UAuGe (space group P6$_3$/mmc) was studied in r²SCAN, where its U 6d projected DOS at the Fermi level (states/eV per U atom) equals 0.85, its U 5f projected DOS at the Fermi level (states/eV per U atom) equals 1.24, its Au 5d projected DOS at the Fermi level (states/eV per Au atom) equals 0.13, its Ge 4s projected DOS at the Fermi level (states/eV per Ge atom) equals 0.017 and its Ge 4p projected DOS at the Fermi level (states/eV per Ge atom) equals 0.26.
Within r²SCAN, NbRh2 (space group Pnma) is found to have a Nb 4d projected DOS at the Fermi level (states/eV per Nb atom) of 0.69 and a Rh 4d projected DOS at the Fermi level (states/eV per Rh atom) of 0.55.
Hf$_2$TiNiIr$_2$Al$_3$ (space group Amm2) was studied in r²SCAN, where its Hf 5d projected DOS at the Fermi level (states/eV per Hf atom) equals 0.23, its Ti 3d projected DOS at the Fermi level (states/eV per Ti atom) equals 0.30, its Ni 3d projected DOS at the Fermi level (states/eV per Ni atom) equals 0.19, its Ir 5d projected DOS at the Fermi level (states/eV per Ir atom) equals 0.12 and its Al 3p projected DOS at the Fermi level (states/eV per Al atom) equals 0.15.
ScInGe (space group Cmcm) was studied in r²SCAN, where its Sc 3d projected DOS at the Fermi level (states/eV per Sc atom) equals 0.47, its In 5s projected DOS at the Fermi level (states/eV per In atom) equals 0.086, its In 5p projected DOS at the Fermi level (states/eV per In atom) equals 0.089, its Ge 4s projected DOS at the Fermi level (states/eV per Ge atom) equals 0.013 and its Ge 4p projected DOS at the Fermi level (states/eV per Ge atom) equals 0.28.
Within r²SCAN+rVV10, La4As2TeS (space group Imma) is found to have a La 5d projected DOS at the Fermi level (states/eV per La atom) of 0.58, a La 4f projected DOS at the Fermi level (states/eV per La atom) of 0.098, an As 4s projected DOS at the Fermi level (states/eV per As atom) of 0.002, an As 4p projected DOS at the Fermi level (states/eV per As atom) of 0.066, a Te 5s projected DOS at the Fermi level (states/eV per Te atom) of 0.002 and a Te 5p projected DOS at the Fermi level (states/eV per Te atom) of 0.068.
Within r²SCAN, Ca$_4$Mg$_3$Al (space group P4/mmm) is found to have a Ca 3d projected DOS at the Fermi level (states/eV per Ca atom) of 0.65 and an Al 3p projected DOS at the Fermi level (states/eV per Al atom) of 0.57.
Within r²SCAN, Cs$_2$Na(CO$_3$)$_2$ (space group R-3m) is found to have a C 2p projected DOS at the Fermi level (states/eV per C atom) of 0.001 and an O 2p projected DOS at the Fermi level (states/eV per O atom) of 1.32.
Y$_3$Ni$_6$Si$_2$ (space group Im-3m) was studied in r²SCAN, where its Y 4d projected DOS at the Fermi level (states/eV per Y atom) equals 0.20, its Ni 3d projected DOS at the Fermi level (states/eV per Ni atom) equals 0.27 and its Si 3p projected DOS at the Fermi level (states/eV per Si atom) equals 0.27.
Within r²SCAN, SrAu$_4$GaAl$_8$ (space group P4mm) is found to have a Sr 4d projected DOS at the Fermi level (states/eV per Sr atom) of 0.33, an Au 5d projected DOS at the Fermi level (states/eV per Au atom) of 0.061, a Ga 4s projected DOS at the Fermi level (states/eV per Ga atom) of 0.027, a Ga 4p projected DOS at the Fermi level (states/eV per Ga atom) of 0.36 and an Al 3p projected DOS at the Fermi level (states/eV per Al atom) of 0.31.
Within r²SCAN, Sc$_2$Ni$_3$Ge$_4$ (space group Cmce) is found to have a Sc 3d projected DOS at the Fermi level (states/eV per Sc atom) of 0.73, a Ni 3d projected DOS at the Fermi level (states/eV per Ni atom) of 0.59, a Ge 4s projected DOS at the Fermi level (states/eV per Ge atom) of 0.038 and a Ge 4p projected DOS at the Fermi level (states/eV per Ge atom) of 0.26.
PrNiO3 (space group Pnma) was studied in r²SCAN+U, where its Pr 5d projected DOS at the Fermi level (states/eV per Pr atom) equals 0.008, its Ni 3d projected DOS at the Fermi level (states/eV per Ni atom) equals 0.17 and its O 2p projected DOS at the Fermi level (states/eV per O atom) equals 0.14.
YTi2Co9 (space group R-3m) was studied in r²SCAN, where its Y 4d projected DOS at the Fermi level (states/eV per Y atom) equals 0.65, its Ti 3d projected DOS at the Fermi level (states/eV per Ti atom) equals 0.94 and its Co 3d projected DOS at the Fermi level (states/eV per Co atom) equals 0.98.
Sc$_3$GeTe$_2$ (space group C2/c) was studied in r²SCAN, where its Sc 3d projected DOS at the Fermi level (states/eV per Sc atom) equals 0.69, its Ge 4s projected DOS at the Fermi level (states/eV per Ge atom) equals 0.002, its Ge 4p projected DOS at the Fermi level (states/eV per Ge atom) equals 0.071, its Te 5s projected DOS at the Fermi level (states/eV per Te atom) equals 0.003 and its Te 5p projected DOS at the Fermi level (states/eV per Te atom) equals 0.050.
Hf2Ni9Ga (space group P4/mmm) was studied in r²SCAN, where its Hf 5d projected DOS at the Fermi level (states/eV per Hf atom) equals 0.088, its Ni 3d projected DOS at the Fermi level (states/eV per Ni atom) equals 0.45, its Ga 4s projected DOS at the Fermi level (states/eV per Ga atom) equals 0.018 and its Ga 4p projected DOS at the Fermi level (states/eV per Ga atom) equals 0.073.
Within r²SCAN, Ta$_2$CrB$_6$ (space group P6/mmm) is found to have a Ta 5d projected DOS at the Fermi level (states/eV per Ta atom) of 0.44, a Cr 3d projected DOS at the Fermi level (states/eV per Cr atom) of 0.43 and a B 2p projected DOS at the Fermi level (states/eV per B atom) of 0.071.
HfAuZn (space group P-62m) was studied in r²SCAN, where its Hf 5d projected DOS at the Fermi level (states/eV per Hf atom) equals 0.48, its Au 5d projected DOS at the Fermi level (states/eV per Au atom) equals 0.054 and its Zn 3d projected DOS at the Fermi level (states/eV per Zn atom) equals 0.005.